Simulation summary

At the r²SCAN level, the (103) surface of ThCr2Si2-type SrCo2Si2 (I4/mmm) (no spin) shows a work function of 3.49 eV. According to r²SCAN+U, triclinic Na3CaFe2(PO4)3 (P-1) has a shear modulus of 46 GPa and a Young's modulus of 119 GPa. At the TASK level, orthorhombic N3Cl (Cmc21) (at 8 gigapascals) shows a theoretical band gap of 2.54 eV. At the r²SCAN level, hexagonal W2N (P63/mmc) (temp. 600 K) (remark: metallic, and in good metals electrons carry most of the heat; by r2SCAN, their part is 33 W/(m K) at 300 K; the lattice part leaves out scattering by electrons, so may be too high) shows a lattice thermal conductivity of 57 W/(m K), an isotopically pure lattice thermal conductivity of 64 W/(m K), a lattice thermal conductivity in 100 nm grains of 33 W/(m K), a lattice thermal diffusivity of 17 mm²/s, an isochoric heat capacity of 3.25 MJ/(m³ K) and a heat capacity weighted anharmonic linewidth percent of frequency of 0.43. At the PET-OMat-S (machine-learned potential) level, Ti2Ru8Zn3InGa2 (I4/mmm) shows a bulk modulus of 188 GPa. According to HSE, cubic Pd6Mg2B (Fm-3m) has a theoretical band gap of 0.00 eV. At the r²SCAN level, rhombohedral Ba2IrNiZn6 (R-3m) (uniaxially strained by +1% along [1-100]) shows a volume of 21.6 Å³ per atom. At the r²SCAN level, Y2Sc2O (P4/mmm) shows a nearest neighbours (Sc–O) of 2.11 Å, a nearest neighbours (Y–O) of 2.54 Å and a nearest neighbours (Y–Sc) of 3.31 Å. According to r²SCAN, PaSbH2 (R-3m) has an electron density of states mass of 5.7 m_e, an effective density of conduction states at 300 K of 3.4e+20 per cm³, a distance to the next conduction band of 0.58 eV, a hole mass of 1.5 m_e, a hole density of states mass of 2.4 m_e and an effective density of valence states at 300 K of 9.3e+19 per cm³. According to r²SCAN+rVV10, orthorhombic CsCdAmTe3 (Cmcm) has a net moment of 1.00 μB per atom. At the r²SCAN with HSE06 band edges level, N substituting for O (N(O)) in monoclinic Bi2Te2O5(TeO3)2 (4e Wyckoff site, (x, y, z) = (0.37, 0.52, 0.04)) shows a unpaired electrons (charge +3) of 0.00, a unpaired electrons (charge +2) of 1, a unpaired electrons (charge +1) of 0.00 and a unpaired electrons (charge -1) of 0.00. At the r²SCAN level, hexagonal Ta2Zn3Al (P63/mmc) shows an interband ε2 (0.5 eV) of 42, an interband ε2 (0.75 eV) of 40, an interband ε2 (1 eV) of 31, an interband ε2 (1.25 eV) of 25, an interband ε2 (1.5 eV) of 25 and an interband ε2 (2 eV) of 19.